Simulation summary

Formula, Symmetry, Method, Result
LiGaB2O5, No. 1, r2SCAN, conventional cell volume 115.6 Å³; number of atoms in the cell 9
Sc2F3Br3, No. 146, PBE+D3(BJ), unit cell volume (hexagonal axes) 555.0 Å³; number of atoms in the cell 24; volume per atom 23.12 Å³
K3AuO, No. 221, LDA, volume of the conventional unit cell 129.8 Å³; number of formula units Z 1; volume per atom 25.97 Å³
TiFe, Cmmm, PBEsol, cell volume 151.4 Å³; number of atoms in the cell 12
KInCl2F2, No. 123, r2SCAN, volume of the conventional unit cell 142.2 Å³; number of formula units Z 1
LiTiPd2, No. 139, r2SCAN, unit cell volume 114.1 Å³; number of atoms in the cell 8
HfSiTe, No. 129, r2SCAN+D4, cell volume (6 atoms) 134.7 Å³
PtCo4Al7, No. 47, PBE, cell volume 180.8 Å³; number of formula units Z 1
CoTcAs2O6, No. 15, r2SCAN+U, conventional cell volume (40 atoms) 529.6 Å³
K2Te, No. 225, PBE+D4, unit cell volume (Z = 4) 550.2 Å³
MnGeTeO6, No. 149, r2SCAN+U+rVV10, conventional cell volume 393.5 Å³; number of formula units Z 4
Au3Bi, No. 59, PBEsol, unit cell volume (Z = 2) 162.3 Å³
Sc4FeCo3Rh4, No. 10, PBE, cell volume (Z = 1) 182.4 Å³
Cr8Sn, No. 139, r2SCAN, unit cell volume (18 atoms) 220.8 Å³; volume per atom 12.27 Å³
LaGdH2I4, No. 12, PET-OMat-S+D3(BJ) (machine-learned potential), unit cell volume 880.0 Å³; number of formula units Z 4
Hf3CN2, No. 164, PBE, volume of the unit cell (Z = 1) 72.48 Å³